Crystal & Symmetry & Case & Functional & Remark & Result \\
\hline
PbNbNO$_{2}$ & I4cm, tetragonal & - & optB88-vdW & - & cell volume per atom 14.1 Å^3/atom \\
SCBO & I-42m, tetragonal & - & r²SCAN & - & average vibrational frequency of the strontium atoms 129 cm^-1; average vibrational frequency of the copper atoms 215 cm^-1; average vibrational frequency of the boron atoms 894 cm^-1; average vibrational frequency of the oxygen atoms 489 cm^-1 \\
CsCdUBr6 & P312 & - & r2SCAN+U & - & magnetization 0.091 T \\
Hg2Ga2I7 & P1 & - & r2SCAN+rVV10 & - & free-carrier plasma frequency 1.43 eV; square root of the mean-square Fermi velocity 3.79 ×10⁵ m/s; ρ$_{0λ}$ product 93.7 ×10⁻¹⁶ Ω m²; minimum plasma frequency 0.55 eV; ħω_p (max) 2.08 eV; ρλ product along the best axis 44.1 ×10⁻¹⁶ Ω m² \\
copper aluminum diselenide (101)/copper indium sulfide (101) heterostructure & - & - & r2SCAN+rVV10 with HSE06 band edges & - & valence band lineup (CuAlSe$_{2}$ measured from CuInS$_{2}$) -0.0480 eV; conduction band lineup (CuAlSe$_{2}$ measured from CuInS$_{2}$) 1.07 eV \\
Ni$_{2}$SbSe$_{2}$ & P6$_{3}$/mmc, hexagonal & - & r2SCAN+rVV10 & - & lightness in the CIE L*a*b* color space 76; CIE a* 0.00; b* -5; CIELAB chroma C* 5 \\
MnPd$_{2}$Pb & Fm-3m, cubic & -1.2% (001) biaxial strain & PBEsol & - & lowest zone-center optical phonon frequency (negative if imaginary) 92.13 cm^-1 \\
ordered Mg$_{0.5}$Zn$_{0.5}$Zr & P4/mmm, tetragonal & - & PET-MAD-S 1.6 (machine-learned potential) & - & lowest zone-center optical phonon frequency (negative if imaginary) 108.8 cm^-1 \\
HgZn$_{4}$SeTe$_{4}$ & R3m, rhombohedral & - & r2SCAN+SOC & doubtful: the gap is so narrow that the bands may be crossed or inverted & calculated E$_{gap}$ 0.12 eV \\
Y$_{3}$InN & Pm-3m, cubic & - & r²SCAN & - & E$_{form}$ -1.18 eV per atom \\
TaW & Fd-3m & - & r²SCAN & - & pressure derivative of the highest mode frequency 1.3 cm-1/GPa; −d ln ω$_{max}$/d ln V 1.67; minimum of −∂ln ω$_{i}$/∂ln V over modes with ω$_{i}$ ≥ 50 cm-1 1.67; bulk modulus (K) 259 GPa \\
ordered BeTe$_{0.25}$Se$_{0.75}$ & Amm2, orthorhombic & - & MACE-MPA-0 (machine-learned potential) & - & E$_{form}$ -0.62 eV per atom \\
La$_{2}$MgNiO$_{6}$ & R-3, rhombohedral & Zr atom occupying a La lattice site & r2SCAN with HSE06 band edges & further charges may be stable & spectral width of the emission at T = 300 K (h⁺ capture, initial q = 0) 0.50 eV \\
InNbF6 & R-3 & - & r2SCAN shifted to the HSE06 gap & - & static refractive index n(0) 1.66; optical dielectric constant 2.77; refractive index at 589 nm 1.71; long-wavelength refractive-index anisotropy 0.021; Δn(589 nm) 0.024; Abbe value 18 \\
chromium dinitride & P-6m2, hexagonal & - & r²SCAN & - & one-dimensional r.m.s. amplitude of vibration of chromium atoms at 298 K 0.039 Å; one-dimensional r.m.s. amplitude of vibration of nitrogen atoms at 298 K 0.051 Å \\
CaHfRb$_{2}$Te$_{4}$ & No. 10 & - & r2SCAN+rVV10 & - & calculated E$_{gap}$ 0.63 eV \\
AlInAs$_{2}$(001) [zincblende (100)]/zinc tin phosphide (100) heterostructure, fit 3 & - & - & HSE06 & not checked against measurements & valence band lineup (AlInAs$_{2}$ measured from ZnSnP$_{2}$) 0.17 eV; conduction band lineup (AlInAs$_{2}$ measured from ZnSnP$_{2}$) -0.14 eV \\
NbFeIrPt & I-4m2 & - & r²SCAN & - & mean Nb Bader volume 11.9 Å^3; mean Fe Bader volume 10.8 Å^3; mean Ir Bader volume 18.3 Å^3; mean Pt Bader volume 18.1 Å^3 \\
Ru5Ni & P-6m2 & +3.6% uniaxial strain along [1-100], other dimensions held & r2SCAN+rVV10 & - & calculated E$_{gap}$ 0.00 eV \\
CuRh$_{2}$S$_{3}$Se & Fd-3m, cubic & chemically disordered alloy & r²SCAN & - & enthalpy of mixing 8.4 meV/atom; mixing enthalpy interaction parameter 0.079 eV per shared site; calculated density 6.04 g/cm³; relative volume deviation from Vegard's law -0.1 % \\
NaBaP$_{3}$O$_{9}$ & P2$_{1}$2$_{1}$2$_{1}$, orthorhombic & 300 K & r²SCAN & - & lattice thermal conductivity κ$_{L}$ 0.97 W/m·K; isotope-pure lattice thermal conductivity (LTC) 0.98 W/m·K; lattice thermal conductivity at a crystallite size of 100 nm 0.84 W/m·K; lattice component of thermal diffusivity 0.50 mm²/s; C$_{V}$ 1.94 MJ/(m³ K) \\
yttrium molybdate & P-42$_{1}$m, tetragonal & - & r²SCAN & - & conduction-band effective mass parallel to the ab plane 2.3 m0; electron effective mass along c 1.6 m0 \\
rhombohedral GaMo$_{4}$Se$_{8}$ & - & - & r²SCAN & - & VBM offset between the two spin channels 0.08 eV; onset of opposite-spin states above the bottom of the conduction band 0.75 eV \\
ScIn$_{2}$AlN$_{4}$ & Cmmm, orthorhombic & - & PBEsol on HSE06 bands+SOC & - & directionally averaged electron mobility at 300 K 644.0 cm² V⁻¹ s⁻¹; electron mobility parallel to the applied stress at 300 K 650.3 cm² V⁻¹ s⁻¹; average electron mobility perpendicular to the stress at 300 K 640.9 cm² V⁻¹ s⁻¹ \\